chalcopyrite TlAgSe2 (space group I-42d) by r²SCAN+rVV10 => heat of formation -0.21 eV per atom
ZnSnAs2 (space group R3m) by PBE+D3(BJ) => heat of formation -0.09 eV per atom [experiment: ZnSnAs2 (I-42d): formation enthalpy -0.152 eV/atom]
TiNb2Ru3 (space group P4/mmm) by PBEsol => heat of formation -0.37 eV per atom
wurtzite ZnSe (space group P63mc) by r2SCAN => heat of formation -0.85 eV per atom [experiment: ZnSe (stilleite, F-43m): formation enthalpy -39.1 kcal/mol (298 K)]
Na4ZnPBr3 (space group P63/mmc) by r2SCAN => heat of formation -1.38 eV per atom
Lu5Nb3Ir6B4 (space group Pmmm) by r2SCAN => heat of formation -0.87 eV per atom
half-Heusler TiIrAs by r²SCAN+rVV10 => heat of formation -0.95 eV per atom
BiFeO3 (space group Cm) by r2SCAN => heat of formation -1.48 eV per atom
CaGaSnN3 (space group R3m) by r2SCAN => heat of formation -0.57 eV per atom
CaZrSe3 (space group Pnma) by r2SCAN => heat of formation -1.81 eV per atom
AgCuSn3 (space group P3m1) by PBE (remark: doubtful: it includes the strain energy of another functional's geometry) => heat of formation 0.17 eV per atom
Sr(NO2)2 (space group P1) by r2SCAN => heat of formation -1.10 eV per atom [experiment: Sr(NO2)2 (phase not stated): formation enthalpy -762.3 kJ/mol (298 K)]
Cd3PI2Br (space group Pm) by HSE06+D3 => heat of formation -0.50 eV per atom
Cs2SnO3 (space group Cmcm) by r²SCAN+rVV10 => heat of formation -1.83 eV per atom
HfWVC3 (space group P3m1) by r2SCAN => heat of formation -0.50 eV per atom
LaIr2B3 (space group P6/mmm) by r2SCAN => heat of formation -0.05 eV per atom